Computed values

r2SCAN, against HSE06's band edges gives a Tc-on-Bi substitution (Tc_{Bi}) in Bi24V2O41 (P222) a donor CTL below the CB minimum of 0.60 eV and a deepest defect level measured from the nearest band edge of 1.02 eV.
r2SCAN shifted to the HSE06 gap predicts that KGd2CuMo4O16 (C2/c) has a long-wavelength refractive index of 2.24, an ε_inf of 5.04, a refractive index at 589 nm of 2.57, a Δn (long-wavelength limit) of 0.223, a birefringence Δn at 589 nm of 0.507 and a direct absorption onset at α = 1 μm⁻¹ of 2.15 eV.